InGa6P7 in R3m
functional: r²SCAN
remark: without LO-TO splitting
top optical phonon: 392 cm⁻¹

In3Ga3AsN5 in Pm
functional: PET-MAD-S 1.6 (machine-learned potential)
remark: without LO-TO splitting
top optical phonon: 682 cm⁻¹

Mg2Sc2Cu in I4/mmm
functional: GGA-PBEsol
remark: without LO-TO splitting
top optical phonon: 258 cm⁻¹

ZrIrCu in Cmcm, under 10 GPa
functional: GGA-PBEsol
remark: without LO-TO splitting
top optical phonon: 261 cm⁻¹

NaRhTe2 in P-3m1
functional: GGA-PBEsol
remark: doubtful; without LO-TO splitting
top optical phonon: 207 cm⁻¹

Cs2AuAs in Cmcm
functional: r²SCAN
remark: without LO-TO splitting
top optical phonon: 200 cm⁻¹

BiCu3Se4 in Pmn2_1
functional: r²SCAN
remark: without LO-TO splitting
top optical phonon: 210 cm⁻¹

ScHf2N in Cmmm
functional: PET-MAD-S 1.6 (machine-learned potential)
remark: without LO-TO splitting
top optical phonon: 570 cm⁻¹

CaPd3B in P4mm, +3% shear strain between [001] and [110]
functional: PET-OMat-S (machine-learned potential)
remark: without LO-TO splitting
top optical phonon: 470 cm⁻¹

RbAg(NO3)2 in P2_1/c
functional: r²SCAN
remark: without LO-TO splitting
top optical phonon: 1465 cm⁻¹

MoRu4Al3 in P4/mmm
functional: GGA-PBEsol
remark: without LO-TO splitting
top optical phonon: 374 cm⁻¹

SbBr3 in P-1, under 1 GPa
functional: rVV10
remark: without LO-TO splitting
top optical phonon: 187 cm⁻¹